trigonal IrPtCoO6 (P-31c, No. 163)
functional: r²SCAN+U
Fermi-level DOS including spin-orbit effects: 0.21 per eV per atom

orthorhombic GaPt3La4 (Pmm2, No. 25)
functional: r²SCAN
Fermi-level DOS including spin-orbit effects: 0.71 per eV per atom

Y2SbP (R-3m)
functional: r²SCAN+rVV10
Fermi-level DOS including spin-orbit effects: 0.13 per eV per atom

monoclinic Sn3IrLa2 (Cm, No. 8)
functional: r²SCAN
Fermi-level DOS including spin-orbit effects: 0.70 per eV per atom